DFT results

When Ge1 Mo1 Ru1 (P6̄m2) is calculated with HSE, the mean atomic volume is 14 Å^3/atom.

We ran r²SCAN on Ba2 O4 Pa1 (Pbam) and found that its mean force-constant self-term for Ba is 98 N/m, its mean force-constant self-term for Pa is 360 N/m and its mean force-constant self-term for O is 101 N/m.